DFT results

orthorhombic LaSn$_2$ (Cmmm) / r2SCAN meta-GGA / bulk modulus: 50 GPa